We ran r2SCAN meta-GGA on ScCu3O6 (Cmmm, no. 65) and found that its mean phonon frequency is 372 cm-1, its Debye temperature of the mean phonon frequency is 713 K, its widest phonon gap is 0 cm-1, its zero point energy is 69.2 meV/atom and its isochoric specific heat at 298 K is 0.568 J/(g K). When C12H8MnN10 (P-1) is calculated with r2SCAN+rVV10, the mean phonon frequency (Mn) is 172 cm-1, the mean phonon frequency (C) is 835 cm-1, the mean phonon frequency (N) is 618 cm-1 and the mean phonon frequency (H) is 1667 cm-1. When Zn4RbAs2P (P4/mmm, no. 123) is calculated with r2SCAN meta-GGA, the mean phonon frequency (Rb) is 65 cm-1, the mean phonon frequency (Zn) is 123 cm-1, the mean phonon frequency (As) is 152 cm-1 and the mean phonon frequency (P) is 203 cm-1. We ran r2SCAN+rVV10 on AgErTe2 (P-42_1m, no. 113) and found that its mean phonon frequency (Ag) is 70 cm-1, its mean phonon frequency (Er) is 91 cm-1 and its mean phonon frequency (Te) is 107 cm-1. We ran r2SCAN meta-GGA on orthorhombic Pb2Sb2O7 (Ima2, no. 46) and found that its mean phonon frequency (Pb) is 76 cm-1, its mean phonon frequency (Sb) is 233 cm-1 and its mean phonon frequency (O) is 411 cm-1. When OsCa2H6 (Fm-3m, no. 225) is calculated with r2SCAN meta-GGA, the mean phonon frequency (Ca) is 191 cm-1, the mean phonon frequency (Os) is 136 cm-1 and the mean phonon frequency (H) is 1103 cm-1. We ran r2SCAN+rVV10 on Mg2Ga2Se5 (P-3m1) and found that its mean phonon frequency (Mg) is 226 cm-1, its mean phonon frequency (Ga) is 174 cm-1 and its mean phonon frequency (Se) is 144 cm-1. We ran r2SCAN+rVV10 on InMg2AgSe4 (Cm, no. 8) and found that its mean phonon frequency (Ag) is 74 cm-1, its mean phonon frequency (Mg) is 246 cm-1, its mean phonon frequency (In) is 120 cm-1 and its mean phonon frequency (Se) is 140 cm-1. When Ag2F3 (C2/c, no. 15) is calculated with r2SCAN meta-GGA, the mean phonon frequency (Ag) is 109 cm-1 and the mean phonon frequency (F) is 224 cm-1. We ran r2SCAN+rVV10 on L-SbOF and found that its mean phonon frequency (Sb) is 161 cm-1, its mean phonon frequency (O) is 428 cm-1 and its mean phonon frequency (F) is 255 cm-1. We ran r2SCAN meta-GGA on Mn2BaP2 (I4/mmm, no. 139) and found that its mean phonon frequency (Ba) is 75 cm-1, its mean phonon frequency (Mn) is 183 cm-1 and its mean phonon frequency (P) is 248 cm-1. We ran r2SCAN+U on VMnF6 (P-1, no. 2) and found that its mean phonon frequency (Mn) is 200 cm-1, its mean phonon frequency (V) is 364 cm-1 and its mean phonon frequency (F) is 280 cm-1. When Rb2SeO4 (Pnma, no. 62) is calculated with r2SCAN meta-GGA, the mean phonon frequency (Rb) is 79 cm-1, the mean phonon frequency (Se) is 328 cm-1 and the mean phonon frequency (O) is 407 cm-1. We ran r2SCAN+U on Ti2NiMgO6 (R3, no. 146) and found that its mean phonon frequency (Mg) is 318 cm-1, its mean phonon frequency (Ni) is 215 cm-1, its mean phonon frequency (Ti) is 330 cm-1 and its mean phonon frequency (O) is 454 cm-1. When Mg4FeO5 (P-1) is calculated with r2SCAN+U, the mean phonon frequency (Mg) is 342 cm-1, the mean phonon frequency (Fe) is 219 cm-1 and the mean phonon frequency (O) is 433 cm-1. We ran r2SCAN+rVV10 on MnSeS (R3m, no. 160) and found that its mean phonon frequency (Mn) is 220 cm-1, its mean phonon frequency (Se) is 152 cm-1 and its mean phonon frequency (S) is 249 cm-1. We ran r2SCAN+rVV10 on ordered Hg0.75Cd0.25S (I-42m, no. 121) and found that its mean phonon frequency is 154 cm-1, its Debye temperature of the mean phonon frequency is 296 K, its widest phonon gap is 74 cm-1, its zero point energy is 28.7 meV/atom and its isochoric specific heat at 298 K is 0.222 J/(g K). We ran r2SCAN+U on Cs2UBr6 (Fm-3m) and found that its mean phonon frequency (Cs) is 39 cm-1, its mean phonon frequency (U) is 102 cm-1 and its mean phonon frequency (Br) is 86 cm-1. When Rh3AgCa2O8 (R3m, no. 160) is calculated with r2SCAN meta-GGA, the mean phonon frequency is 351 cm-1, the Debye temperature of the mean phonon frequency is 673 K, the widest phonon gap is 0 cm-1, the zero point energy is 65.2 meV/atom and the isochoric specific heat at 298 K is 0.431 J/(g K). When TaInO4 (C2/m, no. 12) is calculated with r2SCAN meta-GGA, the mean phonon frequency (In) is 181 cm-1, the mean phonon frequency (Ta) is 189 cm-1 and the mean phonon frequency (O) is 447 cm-1. We ran r2SCAN meta-GGA on Pr4Si3S12 (R3c, no. 161) and found that its mean phonon frequency (Pr) is 101 cm-1, its mean phonon frequency (Si) is 393 cm-1 and its mean phonon frequency (S) is 245 cm-1. When HgK4P2 (R-3m, no. 166) is calculated with r2SCAN+rVV10, the mean phonon frequency (K) is 103 cm-1, the mean phonon frequency (Hg) is 69 cm-1 and the mean phonon frequency (P) is 197 cm-1. We ran r2SCAN meta-GGA on double perovskite HoSr2SbO6 and found that its mean phonon frequency (Sr) is 130 cm-1, its mean phonon frequency (Ho) is 153 cm-1, its mean phonon frequency (Sb) is 251 cm-1 and its mean phonon frequency (O) is 405 cm-1. When YBS3 (P2_1/c, no. 14) is calculated with r2SCAN meta-GGA, the mean phonon frequency (Y) is 132 cm-1, the mean phonon frequency (B) is 630 cm-1 and the mean phonon frequency (S) is 259 cm-1.